Crystal & Symmetry & Method & Remark & Result \\
\hline
β-Sn & I41/amd & PBEsol+SOC & - & unit cell volume (4 atoms) 107.9 Å³ \\
BaAl$_{2}$SnO$_{6}$ (barium aluminum tin oxide) & #123 & mBEEF & - & unit cell volume (Z = 1) 106.5 Å³ \\
B2 ScPt & Pm-3m & r²SCAN & - & unit cell volume (Z = 1) 35.44 Å³ \\
HfZrNb$_{2}$O$_{8}$ (hafnium zirconium niobium oxide) & #6 & MACE-MPA-0 (machine-learned potential) & - & unit cell volume (12 atoms) 152.5 Å³; volume per atom 12.71 Å³ \\
Hf$_{3}$Sn$_{2}$S$_{3}$Se$_{7}$ & #156 & r2SCAN+rVV10 & - & unit cell volume 372.8 Å³; number of atoms in the cell 15 \\
Zr$_{3}$Ti$_{3}$CuSe$_{2}$ (zirconium titanium copper selenide) & #189 & vdW-DF2 & - & unit cell volume (9 atoms) 170.9 Å³ \\
Li$_{2}$RbPSe$_{2}$S$_{2}$ & #42 & r²SCAN & - & unit cell volume (Z = 4) 775.8 Å³ \\
WRu2Al & Fm-3m & GGA-PBE & - & unit cell volume (16 atoms) 230.2 Å³ \\
beta-BiI & C2/m & r2SCAN+D3(BJ) & - & unit cell volume (16 atoms) 654.1 Å³ \\
intermetallic Ca$_{2}$Cu$_{3}$Zn$_{8}$Al$_{6}$ & #166 & GGA-PBEsol & - & unit cell volume (hexagonal axes) 888.6 Å³; number of atoms in the cell 57 \\
HgCd$_{5}$S$_{3}$Se$_{3}$ & #156 & PET-OMat-S+D3(BJ) (machine-learned potential) & - & unit cell volume (Z = 1) 324.3 Å³; volume per atom 27.02 Å³ \\
Rb$_{2}$SeO$_{2}$F$_{4}$ & #139 & LDA & - & unit cell volume (18 atoms) 276.2 Å³ \\
TiAl6 & C2/m & PET-OMAD-S (machine-learned potential) & - & unit cell volume (Z = 2) 226.0 Å³; volume per atom 16.15 Å³ \\
orthorhombic beryllium silicon nitride & #33 & SevenNet-0 (machine-learned potential) & - & unit cell volume (16 atoms) 135.7 Å³; volume per atom 8.480 Å³ \\
MnZn$_{5}$O$_{6}$ (manganese zinc oxide) & #8 & GGA-PBE & not the ground state & unit cell volume 300.5 Å³; number of formula units Z 2 \\
Ru3ZnSiGe & I4/mmm & HSE & - & unit cell volume (24 atoms) 312.6 Å³ \\